Simulation summary

Compound & Space group & Method & Remark & Net moment per formula unit [μB] \\
\hline
MgCd$_{2}$Cu$_{2}$HgO$_{6}$ & Cm, no. 8 & r2SCAN & another spin order may be lower & 2.02 \\